First-principles data

Task: estimate the r2SCAN+SOC result for conduction electrons in titanium iron silicide TiFe₄Si₃ [P4/mmm, tetragonal] (remark: The undoped crystal's own electrons and holes change the coefficient by 10 μV/K or more up to 10²⁰ per cm³ at 300 K, up to 10²¹ at 600 K and up to 10²¹ at 900 K, and the second set's often at heavier doping and lower temperature too. Those values, of which some even have their sign reversed, hang on the gap, and on giving electrons and holes the same relaxation time. HSE06 gives these bands a gap of 1.10 eV).
Answer: highest power factor over relaxation time (300 K) 42 ×10¹⁰ W/(m K² s), highest power factor over relaxation time (600 K) 62 ×10¹⁰ W/(m K² s) and highest power factor over relaxation time (900 K) 32 ×10¹⁰ W/(m K² s)

Q: What does r2SCAN+SOC give for positive charge carriers (holes) in calcium phosphide Ca₅P₈ [C2/m, monoclinic]?
A: The highest power factor over relaxation time (300 K) is 9.2 ×10¹⁰ W/(m K² s), the highest power factor over relaxation time (600 K) is 21 ×10¹⁰ W/(m K² s) and the highest power factor over relaxation time (900 K) is 30 ×10¹⁰ W/(m K² s).

Q: What does HSE06+SOC give for conduction electrons in silver rhodium selenide AgRhSe₂ [R3̄m, rhombohedral]?
A: The highest power factor over relaxation time (300 K) is 13 ×10¹⁰ W/(m K² s), the highest power factor over relaxation time (600 K) is 37 ×10¹⁰ W/(m K² s) and the highest power factor over relaxation time (900 K) is 69 ×10¹⁰ W/(m K² s).

Task: estimate the r2SCAN+SOC result for conduction electrons in cubic double perovskite Ba₂ScTaO₆.
Answer: highest power factor over relaxation time (with a coefficient of at least 100 microvolt per K, 300 K) 14 ×10¹⁰ W/(m K² s)

Task: estimate the HSE06+SOC result for positive charge carriers (holes) in gold scandium oxide Au₃ScO₆ [P1̄, triclinic].
Answer: highest power factor over relaxation time (300 K) 9.4 ×10¹⁰ W/(m K² s), highest power factor over relaxation time (600 K) 25 ×10¹⁰ W/(m K² s) and highest power factor over relaxation time (900 K) 33 ×10¹⁰ W/(m K² s)

Q: What does r2SCAN+SOC give for conduction electrons in As₂TeSe₂ [R3̄m, rhombohedral] (remark: The undoped crystal's own electrons and holes change the coefficient by 10 μV/K or more up to 10¹⁹ per cm³ at 600 K and up to 10¹⁹ at 900 K, and the second set's often at heavier doping and lower temperature too. Those values hang on the gap, and on giving electrons and holes the same relaxation time. r2SCAN usually makes a gap too narrow. HSE06 gives these bands a gap of 0.52 eV)?
A: The highest power factor over relaxation time (300 K) is 15 ×10¹⁰ W/(m K² s), the highest power factor over relaxation time (600 K) is 44 ×10¹⁰ W/(m K² s) and the highest power factor over relaxation time (900 K) is 86 ×10¹⁰ W/(m K² s).

Task: estimate the HSE06+SOC result for positive charge carriers (holes) in aluminum titanium oxide Al₄TiO₈ [C2/m, monoclinic] (remark: The holes are so heavy that they may hop rather than move in bands, which the calculation assumes).
Answer: highest power factor over relaxation time (300 K) 11 ×10¹⁰ W/(m K² s), highest power factor over relaxation time (600 K) 19 ×10¹⁰ W/(m K² s) and highest power factor over relaxation time (900 K) 26 ×10¹⁰ W/(m K² s)

Task: estimate the r2SCAN+SOC result for positive charge carriers (holes) in magnesium gallium aluminum sulfide MgGaAlS₄ [I4̄, tetragonal].
Answer: highest power factor over relaxation time (300 K) 31 ×10¹⁰ W/(m K² s), highest power factor over relaxation time (600 K) 33 ×10¹⁰ W/(m K² s) and highest power factor over relaxation time (900 K) 36 ×10¹⁰ W/(m K² s)

Q: What does HSE06+SOC give for conduction electrons in silver copper titanium sulfide Ag₂Cu₂TiS₄ [I4̄2m, tetragonal]?
A: The highest power factor over relaxation time (300 K) is 12 ×10¹⁰ W/(m K² s), the highest power factor over relaxation time (600 K) is 28 ×10¹⁰ W/(m K² s) and the highest power factor over relaxation time (900 K) is 38 ×10¹⁰ W/(m K² s).

Q: What does r2SCAN+SOC give for positive charge carriers (holes) in strontium zinc arsenide Sr₂ZnAs₂ [Cmc2₁, orthorhombic] (remark: The undoped crystal's own electrons and holes change the coefficient by 10 μV/K or more up to 10¹⁸ per cm³ at 900 K, and the second set's often at heavier doping and lower temperature too. Those values hang on the gap, and on giving electrons and holes the same relaxation time. r2SCAN usually makes a gap too narrow. HSE06 gives these bands a gap of 1.12 eV)?
A: The highest power factor over relaxation time (300 K) is 4.2 ×10¹⁰ W/(m K² s), the highest power factor over relaxation time (600 K) is 14 ×10¹⁰ W/(m K² s) and the highest power factor over relaxation time (900 K) is 25 ×10¹⁰ W/(m K² s).

Task: estimate the HSE06+SOC result for conduction electrons in mercury zinc selenide Hg₂ZnSe₃ [Cc, monoclinic].
Answer: highest power factor over relaxation time (300 K) 0.82 ×10¹⁰ W/(m K² s), highest power factor over relaxation time (600 K) 2.3 ×10¹⁰ W/(m K² s) and highest power factor over relaxation time (900 K) 4.4 ×10¹⁰ W/(m K² s)

Q: What does HSE06+SOC give for conduction electrons in LiSbO₃ (lithium antimonate) [Pnna, orthorhombic]?
A: The highest power factor over relaxation time (300 K) is 2.7 ×10¹⁰ W/(m K² s), the highest power factor over relaxation time (600 K) is 7.5 ×10¹⁰ W/(m K² s) and the highest power factor over relaxation time (900 K) is 14 ×10¹⁰ W/(m K² s).

Task: estimate the HSE06+SOC result for positive charge carriers (holes) in Zr-Pd-Sn compound ZrPdSn [F4̄3m, cubic].
Answer: highest power factor over relaxation time (with a coefficient of at least 100 microvolt per K, 300 K) 11 ×10¹⁰ W/(m K² s)

Task: estimate the r2SCAN+SOC result for conduction electrons in magnesium molybdenum nitride Mg₃MoN₄ [Pmn2₁, orthorhombic].
Answer: highest power factor over relaxation time (300 K) 18 ×10¹⁰ W/(m K² s), highest power factor over relaxation time (600 K) 25 ×10¹⁰ W/(m K² s) and highest power factor over relaxation time (900 K) 25 ×10¹⁰ W/(m K² s)

Task: estimate the r2SCAN+SOC result for conduction electrons in palladium platinum sulfide PdPtS₂ [Pmmm, orthorhombic] (remark: The undoped crystal's own electrons and holes change the coefficient by 10 μV/K or more up to 10¹⁹ per cm³ at 300 K, up to 10²⁰ at 600 K and up to 10²⁰ at 900 K, and the second set's often at heavier doping and lower temperature too. Those values, of which some even have their sign reversed, hang on the gap, and on giving electrons and holes the same relaxation time. r2SCAN usually makes a gap too narrow. HSE06 gives these bands a gap of 0.96 eV).
Answer: highest power factor over relaxation time (300 K) 7.3 ×10¹⁰ W/(m K² s), highest power factor over relaxation time (600 K) 23 ×10¹⁰ W/(m K² s) and highest power factor over relaxation time (900 K) 42 ×10¹⁰ W/(m K² s)

Task: estimate the HSE06+SOC result for holes in diamond-cubic Ge [Fd-3m].
Answer: highest power factor over relaxation time (with a coefficient of at least 100 microvolt per K, 300 K) 6.9 ×10¹⁰ W/(m K² s), highest power factor over relaxation time (with a coefficient of at least 100 microvolt per K, 600 K) 24 ×10¹⁰ W/(m K² s) and highest power factor over relaxation time (with a coefficient of at least 100 microvolt per K, 900 K) 53 ×10¹⁰ W/(m K² s)

Task: estimate the r2SCAN+SOC result for holes in Ba3In2O5Cl2 [I4/mmm].
Answer: highest power factor over relaxation time (300 K) 9.1 ×10¹⁰ W/(m K² s), highest power factor over relaxation time (600 K) 17 ×10¹⁰ W/(m K² s) and highest power factor over relaxation time (900 K) 25 ×10¹⁰ W/(m K² s)

Task: estimate the HSE06+SOC result for positive charge carriers (holes) in SO₃ (sulphur trioxide) [P2₁/c, monoclinic].
Answer: highest power factor over relaxation time (300 K) 7.3 ×10¹⁰ W/(m K² s), highest power factor over relaxation time (600 K) 12 ×10¹⁰ W/(m K² s) and highest power factor over relaxation time (900 K) 12 ×10¹⁰ W/(m K² s)

Task: estimate the r2SCAN+SOC result for positive charge carriers (holes) in Li₃AlH₆ (lithium aluminum hexahydride) [R3̄, rhombohedral].
Answer: highest power factor over relaxation time (300 K) 23 ×10¹⁰ W/(m K² s), highest power factor over relaxation time (600 K) 53 ×10¹⁰ W/(m K² s) and highest power factor over relaxation time (900 K) 79 ×10¹⁰ W/(m K² s)

Q: What does HSE06+SOC give for positive charge carriers (holes) in AgAlGe₂O₆ [C2/c, monoclinic]?
A: The highest power factor over relaxation time (300 K) is 5.8 ×10¹⁰ W/(m K² s), the highest power factor over relaxation time (600 K) is 8.0 ×10¹⁰ W/(m K² s) and the highest power factor over relaxation time (900 K) is 7.7 ×10¹⁰ W/(m K² s).

Q: What does r2SCAN+SOC give for positive charge carriers (holes) in Ca₂GaGeP [P2₁/m, monoclinic] (remark: The undoped crystal's own electrons and holes change the coefficient by 10 μV/K or more up to 10¹⁹ per cm³ at 300 K, up to 10¹⁹ at 600 K and up to 10²⁰ at 900 K, and the second set's often at heavier doping and lower temperature too. Those values hang on the gap, and on giving electrons and holes the same relaxation time. r2SCAN usually makes a gap too narrow. HSE06 gives these bands a gap of 0.34 eV)?
A: The highest power factor over relaxation time (300 K) is 4.1 ×10¹⁰ W/(m K² s), the highest power factor over relaxation time (600 K) is 10 ×10¹⁰ W/(m K² s) and the highest power factor over relaxation time (900 K) is 15 ×10¹⁰ W/(m K² s).

Task: estimate the r2SCAN+SOC result for positive charge carriers (holes) in orthorhombic silicon disulfide.
Answer: highest power factor over relaxation time (300 K) 12 ×10¹⁰ W/(m K² s), highest power factor over relaxation time (600 K) 24 ×10¹⁰ W/(m K² s) and highest power factor over relaxation time (900 K) 34 ×10¹⁰ W/(m K² s)

Q: What does HSE06+SOC give for positive charge carriers (holes) in Cd₂P₃I [C2/c, monoclinic]?
A: The highest power factor over relaxation time (300 K) is 10 ×10¹⁰ W/(m K² s), the highest power factor over relaxation time (600 K) is 26 ×10¹⁰ W/(m K² s) and the highest power factor over relaxation time (900 K) is 38 ×10¹⁰ W/(m K² s).

Task: estimate the r2SCAN+SOC result for conduction electrons in stannite CuZn₂InS₄ [I4̄2m, tetragonal].
Answer: highest power factor over relaxation time (300 K) 1.6 ×10¹⁰ W/(m K² s), highest power factor over relaxation time (600 K) 4.4 ×10¹⁰ W/(m K² s) and highest power factor over relaxation time (900 K) 7.8 ×10¹⁰ W/(m K² s)

Q: What does HSE06+SOC give for positive charge carriers (holes) in cubic rubidium hexaiodostannate?
A: The highest power factor over relaxation time (300 K) is 8.4 ×10¹⁰ W/(m K² s), the highest power factor over relaxation time (600 K) is 23 ×10¹⁰ W/(m K² s) and the highest power factor over relaxation time (900 K) is 33 ×10¹⁰ W/(m K² s).

Task: estimate the r2SCAN+SOC result for positive charge carriers (holes) in CsCa(CO₃)F [P6̄2m, hexagonal] (remark: The holes are so heavy that they may hop rather than move in bands, which the calculation assumes).
Answer: highest power factor over relaxation time (300 K) 4.5 ×10¹⁰ W/(m K² s), highest power factor over relaxation time (600 K) 3.6 ×10¹⁰ W/(m K² s) and highest power factor over relaxation time (900 K) 2.6 ×10¹⁰ W/(m K² s)

Task: estimate the r2SCAN+U+SOC result for positive charge carriers (holes) in barium nickel oxide Ba₂Ni₃O₈ [C2/m, monoclinic] (remark: The undoped crystal's own electrons and holes change the coefficient by 10 μV/K or more up to 10¹⁸ per cm³ at 600 K and up to 10¹⁹ at 900 K, and the second set's often at heavier doping and lower temperature too. Those values hang on the gap, and on giving electrons and holes the same relaxation time. HSE06 gives these bands a gap of 2.23 eV).
Answer: highest power factor over relaxation time (300 K) 11 ×10¹⁰ W/(m K² s), highest power factor over relaxation time (600 K) 15 ×10¹⁰ W/(m K² s) and highest power factor over relaxation time (900 K) 16 ×10¹⁰ W/(m K² s)

Q: What does r2SCAN+SOC give for conduction electrons in cubic LiRhO₂?
A: The highest power factor over relaxation time (300 K) is 24 ×10¹⁰ W/(m K² s), the highest power factor over relaxation time (600 K) is 57 ×10¹⁰ W/(m K² s) and the highest power factor over relaxation time (900 K) is 74 ×10¹⁰ W/(m K² s).

Task: estimate the r2SCAN+SOC result for positive charge carriers (holes) in novgorodovaite (Ca₂(C₂O₄)Cl₂·2H₂O) (remark: The holes are so heavy that they may hop rather than move in bands, which the calculation assumes).
Answer: highest power factor over relaxation time (300 K) 16 ×10¹⁰ W/(m K² s), highest power factor over relaxation time (600 K) 16 ×10¹⁰ W/(m K² s) and highest power factor over relaxation time (900 K) 15 ×10¹⁰ W/(m K² s)

Q: What does r2SCAN+SOC give for holes in NbS3-I [P-1] (remark: The undoped crystal's own electrons and holes change the coefficient by 10 μV/K or more up to 10¹⁹ per cm³ at 600 K and up to 10²⁰ at 900 K, and the second set's often at heavier doping and lower temperature too. Those values, of which some even have their sign reversed, hang on the gap, and on giving electrons and holes the same relaxation time. r2SCAN usually makes a gap too narrow. HSE06 gives these bands a gap of 1.09 eV)?
A: The highest power factor over relaxation time (300 K) is 14 ×10¹⁰ W/(m K² s), the highest power factor over relaxation time (600 K) is 21 ×10¹⁰ W/(m K² s) and the highest power factor over relaxation time (900 K) is 23 ×10¹⁰ W/(m K² s).

Task: estimate the r2SCAN+SOC result for conduction electrons in strontium gallium phosphide Sr₃GaP₃ [Cmce, orthorhombic] (remark: The undoped crystal's own electrons and holes change the coefficient by 10 μV/K or more up to 10¹⁸ per cm³ at 900 K, and the second set's often at heavier doping and lower temperature too. Those values hang on the gap, and on giving electrons and holes the same relaxation time. r2SCAN usually makes a gap too narrow. HSE06 gives these bands a gap of 1.37 eV).
Answer: highest power factor over relaxation time (600 K) 10 ×10¹⁰ W/(m K² s) and highest power factor over relaxation time (900 K) 18 ×10¹⁰ W/(m K² s)

Q: What does r2SCAN+SOC give for positive charge carriers (holes) in tetragonal chalcocite (copper(I) sulfide) (remark: The undoped crystal's own electrons and holes change the coefficient by 10 μV/K or more up to 10¹⁹ per cm³ at 900 K, and the second set's often at heavier doping and lower temperature too. Those values, of which some even have their sign reversed, hang on the gap, and on giving electrons and holes the same relaxation time. r2SCAN usually makes a gap too narrow)?
A: The highest power factor over relaxation time (300 K) is 21 ×10¹⁰ W/(m K² s), the highest power factor over relaxation time (600 K) is 44 ×10¹⁰ W/(m K² s) and the highest power factor over relaxation time (900 K) is 57 ×10¹⁰ W/(m K² s).